DFT results

NiPtTi2Ge2 (P-4m2) by PBEsol → unit cell volume (6 atoms) 96.06 Å³, volume per atom 16.01 Å³
SnHf2WS8 (C2/m) by PBEsol → unit cell volume 527.2 Å³, number of atoms in the cell 24
La2Te (I4/mmm) by r2SCAN+rVV10 → cell volume V 381.1 Å³, number of atoms in the cell 12
NbTlOI4 (C2) by r2SCAN+rVV10 → unit cell volume 451.9 Å³, number of atoms in the cell 14, volume per atom 32.28 Å³